Q: What does HSE06+D3 give for 3R-WS2 [R3m]?
A: The unit cell volume (hexagonal axes) is 162.0 Å³ and the number of atoms in the cell is 9.

Task: estimate the r2SCAN+rVV10 result for Au5MoP4 [Cmc2_1].
Answer: unit cell volume (Z = 4) 680.0 Å³

Task: estimate the r2SCAN+rVV10 result for BaBr6CdK2 [R3].
Answer: conventional cell volume (hexagonal axes) 1095 Å³ and number of atoms in the cell 30

Task: estimate the r²SCAN result for LuSnSbO6 [P312].
Answer: cell volume V (9 atoms) 114.4 Å³

Q: What does r²SCAN give for BaHg4Sr [Immm]?
A: The cell volume V is 366.8 Å³, the number of formula units Z is 2 and the volume per atom is 30.57 Å³.

Task: estimate the r2SCAN+rVV10 result for BiCl6CuNa2 [R3].
Answer: volume of the conventional unit cell (hexagonal axes, Z = 3) 755.1 Å³

Task: estimate the PET-OMat-S (machine-learned potential) result for Ge2N2O [Cmc2_1].
Answer: unit cell volume 285.9 Å³ and number of formula units Z 4

Q: What does r2SCAN-L give for In4Ni3Pd [Im-3m]?
A: The volume of the unit cell (Z = 2) is 257.6 Å³ and the volume per atom is 16.10 Å³.

Task: estimate the r2SCAN+D3(BJ) result for CaMgO6ScW [Cm].
Answer: conventional cell volume 229.1 Å³ and number of formula units Z 2

Q: What does r²SCAN give for ordered NaBr0.25Cl0.75 [Pm-3m]?
A: The volume of the unit cell (8 atoms) is 185.4 Å³.

Task: estimate the PET-OMat-S (machine-learned potential) result for TaFeCo4 [F-43m].
Answer: cell volume V 291.9 Å³, number of atoms in the cell 24 and volume per atom 12.16 Å³

Task: estimate the r²SCAN result for KAgSnS3 [Pc].
Answer: volume of the conventional unit cell (Z = 4) 663.4 Å³